Calculated properties

r2SCAN+rVV10 predicts that C₇H₆N₆O₆ in P1̄ has a bulk modulus B of 20 GPa.

r2SCAN+rVV10 predicts that Y₈GeTe₄S₃ in R3̄m has a bulk modulus B of 77 GPa.

In experiments on LaSe (Fm-3m), the bulk modulus is 74 GPa. GGA-PBEsol predicts that NaCl-type lanthanum monoselenide has a bulk modulus B of 78 GPa.

r²SCAN predicts that SmAg₂Si₂ in I4/mmm has a bulk modulus B of 105 GPa.

GGA-PBEsol predicts that PtNiCuRu in Imm2 has a bulk modulus B of 252 GPa.

r2SCAN+rVV10 predicts that CdBeSe2 in Pna21 has a bulk modulus B of 66 GPa.

r²SCAN predicts that TaV₄Mn₅ in P4/mmm has a bulk modulus B of 106 GPa.

r²SCAN gives Y₃MgRhIr₂In₂ in Amm2 a bulk modulus B of 107 GPa.

PET-OMAD-S (machine-learned potential) gives In₄Al₃As₄P₃ in R3m a bulk modulus B of 64 GPa.

r2SCAN+U predicts that Pb₂MnO₆ in P4₂/mnm has a bulk modulus B of 171 GPa.

r²SCAN predicts that Ba₅NbN₅ in Pbcm has a bulk modulus B of 66 GPa.

r2SCAN+U gives HgNiAsO₄ in P1̄ a bulk modulus B of 49 GPa.

r²SCAN predicts that Ca₂PtGa₂ in C2/m has a bulk modulus B of 56 GPa.

r²SCAN gives SrPd₂P₂ in I4/mmm a bulk modulus B of 112 GPa.

r²SCAN gives K₂NaAg₃(CN)₆ in P3̄1m a bulk modulus B of 19 GPa.

r²SCAN predicts that La₅IrIn₂ in Pbam has a bulk modulus B of 45 GPa.